InAlO2 in Ima2 by r²SCAN+rVV10 -> volume of the unit cell (16 atoms) 223.7 Å³
Ga₂TeS in No. 69 by r²SCAN -> unit cell volume 817.0 Å³, number of atoms in the cell 32
CS2 in Cmce by HSE06+D3 -> cell volume V (Z = 4) 354.1 Å³, volume per atom 29.51 Å³
lanthanum dititanate (La₂Ti₂O₇) in No. 12 by r²SCAN+D3(BJ)-ATM -> conventional cell volume 359.8 Å³, number of formula units Z 2, volume per atom 16.36 Å³
yttrium metaborate (YB₃O₆) in No. 188 by r²SCAN -> cell volume (Z = 2) 313.0 Å³, volume per atom 15.65 Å³
Sc₄GaN₅ in No. 166 by CAM-B3LYP -> unit cell volume (hexagonal axes) 328.0 Å³, number of formula units Z 3, volume per atom 10.93 Å³
BaNbSbO6 in Cm by r²SCAN+D3(BJ) -> volume of the conventional unit cell (Z = 2) 282.8 Å³, volume per atom 15.71 Å³
HfV₂P in No. 63 by r²SCAN -> unit-cell volume (Z = 4) 237.4 Å³, volume per atom 14.84 Å³